Calculated properties

MgZn3O4 [P-43m] by SevenNet-l3i5 (machine-learned potential) -> cell volume 98.84 Å³, number of formula units Z 1, volume per atom 12.36 Å³
TlAgMnSnCl6 [R3] by LDA -> cell volume (hexagonal axes, 30 atoms) 730.0 Å³, volume per atom 24.33 Å³
AgPS3 [Immm] by r²SCAN -> cell volume 492.7 Å³, number of atoms in the cell 20
La3O3(O2)2 [Cm] by r²SCAN -> cell volume (20 atoms) 321.0 Å³
K2NaScF6 [I4/m] by HSE06 -> cell volume 307.7 Å³, number of formula units Z 2
Ca3NAs [P6_3/mmc] by HSE06 -> cell volume (10 atoms) 222.2 Å³, volume per atom 22.22 Å³
BaFeRhP2 [I-4m2] by r²SCAN -> cell volume 189.1 Å³, number of atoms in the cell 10
InGa3Al2P6 [C2] by r²SCAN+D3(BJ)-ATM -> cell volume 503.5 Å³, number of formula units Z 2, volume per atom 20.98 Å³
pyrite-type MgSe2 [Pa-3] by r²SCAN+rVV10 -> cell volume 267.0 Å³, number of atoms in the cell 12
LaNiP [P6_3/mmc] by r²SCAN -> cell volume 229.9 Å³, number of formula units Z 4
PbSn2Te4 [R3m] by r²SCAN+rVV10 -> cell volume (hexagonal axes) 686.1 Å³, number of atoms in the cell 21
Y3TiO5(OH)3 [P2_1/m] by r²SCAN -> cell volume (30 atoms) 327.3 Å³
Hf6V2Ge [I4/mcm] by r²SCAN -> cell volume 717.1 Å³, number of formula units Z 4, volume per atom 19.92 Å³
CaAl2Si2 [P-3m1] by PBEsol -> cell volume 103.2 Å³, number of formula units Z 1
Ge7C [P-43m] by PBE -> cell volume (8 atoms) 166.4 Å³
SnSi5C2 [Amm2] by r²SCAN -> cell volume 253.8 Å³, number of atoms in the cell 16
Sc6N3S2O [C2/m] by SevenNet-l3i5 (machine-learned potential) -> cell volume 321.2 Å³, number of atoms in the cell 24
half-Heusler HoPtSb by r²SCAN -> cell volume (Z = 4) 280.8 Å³
DyLuIrAu [F-43m] by r²SCAN -> cell volume (Z = 4) 329.4 Å³
Ti2NiSi2 [P4/mbm] by MS-B86bl -> cell volume 138.6 Å³, number of atoms in the cell 10
Ta2Mn4FeIr [Pm] by MACE-MPA-0 (machine-learned potential) (remark: not the ground state) -> cell volume 109.7 Å³, number of formula units Z 1, volume per atom 13.71 Å³
molybdenum tetraphosphide (MoP4) [C2/m] by LDA -> cell volume (10 atoms) 158.3 Å³, volume per atom 15.83 Å³
ZrTiWSi6 [P2] by PET-OMAD-S (machine-learned potential) -> cell volume 129.2 Å³, number of atoms in the cell 9
La2PdIrIn4 [Amm2] by HSE12+SOC -> cell volume 375.1 Å³, number of formula units Z 2, volume per atom 23.44 Å³
In2O3 [R-3] by PBEsol -> cell volume (hexagonal axes, 30 atoms) 403.2 Å³, volume per atom 13.44 Å³
dihafnium selenide (Hf2Se) [P-3m1] by rev-vdW-DF2 -> cell volume 62.37 Å³, number of atoms in the cell 3, volume per atom 20.79 Å³
Zr2FePt3 [R-3m] by MACE-MPA-0 (machine-learned potential) -> cell volume (hexagonal axes, Z = 3) 307.0 Å³
Nb2CN [I4/mmm] by r²SCAN -> cell volume 352.6 Å³, number of formula units Z 8
Ti7Rh [Immm] by PBEsol -> cell volume (16 atoms) 255.7 Å³, volume per atom 15.98 Å³
HgFeF4 [I4/mcm] by PBE+U -> cell volume 330.2 Å³, number of atoms in the cell 24
ZrNbO4 [P2_1] by MACE-MPA-0 (machine-learned potential) -> cell volume (Z = 2) 139.6 Å³
BaZnTe2O7 [Ama2] by r²SCAN -> cell volume 627.0 Å³, number of atoms in the cell 44